{"compound": "Rb₂Li₂PuO₄", "space_group": "C2/m, no. 12", "method": "r2SCAN meta-GGA", "energy above the ground-state hull [meV per atom]": 0.0, "cohesive energy per atom [eV atom⁻¹]": 4.47, "crystallographic density Dx [g/cm^3]": 6.03, "formation energy with SOC [eV atom⁻¹]": -2.343}
{"compound": "CoMnB2O5", "space_group": "P-1", "method": "r2SCAN+U", "energy above the ground-state hull [meV per atom]": 15, "crystallographic density Dx [g/cm^3]": 3.94}
{"compound": "In₂TeSe₄", "space_group": "I4/m, no. 87", "method": "r2SCAN+rVV10", "energy above the ground-state hull [meV per atom]": 0.0, "cohesive energy per atom [eV atom⁻¹]": 3.15, "crystallographic density Dx [g/cm^3]": 5.61, "formation energy with SOC [eV atom⁻¹]": -0.488}
{"compound": "C₁₁H₁₅NO₃", "space_group": "P1̄, no. 2", "method": "r2SCAN+rVV10", "energy above the ground-state hull [meV per atom]": 146, "cohesive energy per atom [eV atom⁻¹]": 4.73, "crystallographic density Dx [g/cm^3]": 1.40}
{"compound": "Ba8ZrTi7O24", "space_group": "I4mm", "method": "r2SCAN meta-GGA", "energy above the ground-state hull [meV per atom]": 5, "cohesive energy per atom [eV atom⁻¹]": 6.50, "crystallographic density Dx [g/cm^3]": 6.01}
{"compound": "rubidium zinc phosphate (RbZnPO₄)", "space_group": "P2₁, no. 4", "method": "r2SCAN meta-GGA", "energy above the ground-state hull [meV per atom]": 0.0, "cohesive energy per atom [eV atom⁻¹]": 4.74, "crystallographic density Dx [g/cm^3]": 3.81}
{"compound": "Tl₂Mg₂USe₆", "space_group": "C2/m, no. 12", "method": "r2SCAN+rVV10", "energy above the ground-state hull [meV per atom]": 60, "cohesive energy per atom [eV atom⁻¹]": 3.83, "crystallographic density Dx [g/cm^3]": 6.37, "formation energy with SOC [eV atom⁻¹]": -1.042}
{"compound": "HgGa2Se3S", "space_group": "P1", "method": "r2SCAN+rVV10", "energy above the ground-state hull [meV per atom]": 3, "cohesive energy per atom [eV atom⁻¹]": 3.18, "crystallographic density Dx [g/cm^3]": 5.84, "formation energy with SOC [eV atom⁻¹]": -0.617}
{"compound": "Lu₃AlO₆", "space_group": "R3̄, no. 148", "method": "r2SCAN meta-GGA", "energy above the ground-state hull [meV per atom]": 33, "cohesive energy per atom [eV atom⁻¹]": 7.07, "crystallographic density Dx [g/cm^3]": 8.71}
{"compound": "aluminum monosulfide (AlS)", "space_group": "C2/m, no. 12", "method": "r2SCAN+rVV10", "energy above the ground-state hull [meV per atom]": 81, "cohesive energy per atom [eV atom⁻¹]": 4.38, "crystallographic density Dx [g/cm^3]": 2.23}
{"compound": "Ca₂GeSe₄", "space_group": "Pnma, no. 62", "method": "r2SCAN+rVV10", "energy above the ground-state hull [meV per atom]": 20, "cohesive energy per atom [eV atom⁻¹]": 4.20, "crystallographic density Dx [g/cm^3]": 3.89}
{"compound": "NaYb(CO₃)₂", "space_group": "Pmc2₁, no. 26", "method": "r2SCAN meta-GGA", "energy above the ground-state hull [meV per atom]": 31, "cohesive energy per atom [eV atom⁻¹]": 5.67, "crystallographic density Dx [g/cm^3]": 4.90, "formation energy with SOC [eV atom⁻¹]": -2.144}
{"compound": "ZnNiTe₃O₈", "space_group": "C2, no. 5", "method": "r2SCAN+U", "energy above the ground-state hull [meV per atom]": 1, "crystallographic density Dx [g/cm^3]": 5.61, "formation energy with SOC [eV atom⁻¹]": -1.284}
{"compound": "K4Sm3TbTe8", "space_group": "R-3m", "method": "r2SCAN+rVV10", "remark": "4f levels left out", "energy above the ground-state hull [meV per atom]": 1, "crystallographic density Dx [g/cm^3]": 5.18, "formation energy with SOC [eV atom⁻¹]": -1.656}
{"compound": "MgMnO₂", "space_group": "R3̄m, no. 166", "method": "r2SCAN+U", "energy above the ground-state hull [meV per atom]": 18, "crystallographic density Dx [g/cm^3]": 4.55}
{"compound": "yttrium sesquisulfide (Y₂S₃)", "space_group": "P2₁/m, no. 11", "method": "r2SCAN meta-GGA", "energy above the ground-state hull [meV per atom]": 16, "cohesive energy per atom [eV atom⁻¹]": 5.81, "crystallographic density Dx [g/cm^3]": 3.91, "measured": "Y2S3 (δ, P21/m): density 3.87 g/cm³"}